[r2SCAN+rVV10] TiSi₄C₅ (#44), neutral titanium vacancy defect (VTi), 50-atom supercell, referenced to the pure elements (remark: doubtful: it includes the strain energy of another functional's geometry): defect formation energy = 6.7 eV
[DFT-PBEsol] Zn₈SeTe₇ (#156), neutral tellurium vacancy defect (VTe) (site 4 of 7), 48-atom supercell, referenced to the pure elements: defect formation energy = 3.1 eV
[DFT-r2SCAN] Ba₂Ag₃Al₄Sn intermetallic (#115), neutral aluminum vacancy defect (VAl) (site 1 of 3), 30-atom supercell, referenced to the pure elements: defect formation energy = 0.9 eV
[DFT-r2SCAN] RhPO5 (C2/c), neutral O vacancy (site 2 of 3), 28-atom cell, from the pure elements: defect formation energy = 1.7 eV
[PET-OMat-S (machine-learned potential)] HfIr₆Ga₅ intermetallic (#71), neutral antisite iridium on the gallium sublattice (IrGa) (next to 4 Ga, 2 Hf and 8 Ir), 24-atom supercell, referenced to the pure elements: defect formation energy = 2.2 eV
[DFT-r2SCAN] BaSr₂GaO₄F (#140), neutral fluorine vacancy defect (VF), F-rich conditions: defect formation energy = 6.9 eV
[DFT-r2SCAN] silver gallium aluminum oxide (Ag₂GaAlO₄) (#164), neutral oxygen vacancy defect (VO), Wyckoff position 2d (1/3, 2/3, 0.08), O-rich conditions: defect formation energy = 4.2 eV
[DFT-r2SCAN] indium gallium aluminum phosphide (InGa₆AlP₈) (#1), neutral phosphorus vacancy defect (VP) (site 4 of 8), 32-atom supercell, referenced to the pure elements: defect formation energy = 2.6 eV
[DFT-r2SCAN] Ta3WCo8 (P3m1), neutral Ta vacancy (next to 12 Co and 4 Ta), 36-atom cell, from the pure elements (remark: doubtful): defect formation energy = -0.3 eV
[DFT (LDA)] cesium magnesium silver selenide (CsMgAgSe₂) (#12), neutral magnesium vacancy defect (VMg), 30-atom supercell, referenced to the pure elements: defect formation energy = 3.5 eV
[DFT-PBEsol] manganese nickel antimonide (Mn₂Ni₉Sb) (#123), neutral nickel vacancy defect (VNi) (site 3 of 4), 48-atom supercell, referenced to the pure elements: defect formation energy = 2.1 eV
[DFT-HSE06] cubic spinel CdIn₂O₄, neutral sodium interstitial defect (Naᵢ), 28-atom supercell, referenced to the pure elements (remark: doubtful: it includes the strain energy of another functional's geometry): defect formation energy = 1.0 eV
[DFT-PBEsol] NbMnRu2 (P4/mmm), neutral Ru-on-Nb antisite, 32-atom cell, from the pure elements (remark: doubtful): defect formation energy = 2.4 eV
[r2SCAN+rVV10] In₂PSb (#6), neutral phosphorus vacancy defect (VP) (site 2 of 3), 24-atom supercell, referenced to the pure elements: defect formation energy = 2.6 eV
[BEEF-vdW] vanadium gallium carbide (V₅Ga₂C₃) (#166), neutral antisite vanadium on the gallium sublattice, 40-atom supercell, referenced to the pure elements (remark: doubtful: it includes the strain energy of another functional's geometry): defect formation energy = 1.1 eV
[r2SCAN+SOC] Pb₄Sn₃S₅Se₂ (#8), neutral lithium interstitial defect (Liᵢ), 42-atom supercell, referenced to the pure elements (remark: doubtful: it includes the strain energy of another functional's geometry): defect formation energy = -0.6 eV
[r2SCAN+rVV10] Mg₁₄MnGa intermetallic (#187), neutral nitrogen interstitial defect (Nᵢ), 48-atom supercell, referenced to the pure elements (remark: doubtful: it includes the strain energy of another functional's geometry): defect formation energy = -1.7 eV
[DFT-r2SCAN] lanthanum aluminum silicide (La₂AlSi₂) (#127), neutral aluminum vacancy defect (VAl), 30-atom supercell, referenced to the pure elements: defect formation energy = 1.2 eV
[DFT-r2SCAN] La5Ir2 (C2/c), neutral Ir vacancy, Ir-rich: defect formation energy = 2.4 eV
[DFT-r2SCAN] hafnium aluminum nitride (Hf₃AlN) (#63), neutral aluminum vacancy defect (VAl), Al-rich conditions: defect formation energy = 3.0 eV
[optB88-vdW] In₃Ga₃As₄Sb₂ (#6), neutral arsenic vacancy defect (VAs) (site 3 of 4), 24-atom supercell, referenced to the pure elements (remark: doubtful: it includes the strain energy of another functional's geometry): defect formation energy = 1.5 eV
[DFT-r2SCAN] Ti8CN7 (Fm-3m), neutral Ti vacancy, site 8c at 0.25 0.25 0.25, Ti-rich: defect formation energy = 3.2 eV
[DFT-r2SCAN] SrNi₄Zn₈ intermetallic (#139), neutral zinc vacancy defect (VZn), Wyckoff 8i, x = 0.34, y = 0, z = 0, zinc-rich growth: defect formation energy = 0.9 eV
[DFT (LDA)] Ba₂Mg₄GaSn₃ intermetallic (#115), neutral barium interstitial (Baᵢ), 30-atom supercell, referenced to the pure elements (remark: doubtful: it includes the strain energy of another functional's geometry): defect formation energy = 0.8 eV